DFT (r2SCAN) predicts that Sc2CaO4 (space group Pnma) has a depth of the self-trapped hole's level of 1.28 eV, a hole self-trapping energy of 0.26 eV and a depth of the level of a hole self-trapped on O of 1.28 eV.
DFT (r2SCAN) predicts that Mg2AsN3 (space group Cmc21) has a depth of the self-trapped hole's level of 0.90 eV and a hole self-trapping energy of 0.11 eV.